Simulation summary

Crystal; Method; Remark; Inverse interfacial capacitance density at fixed ionic positions [m²/F]; Frozen-ion interfacial contribution to the equivalent oxide thickness [Å]
tantalum carbide (100) with a ferroelectric orthorhombic hafnium oxide (100) overlayer; r²SCAN+rVV10; "an idealized interface; this method failed its lab check"; 0.4; 0.1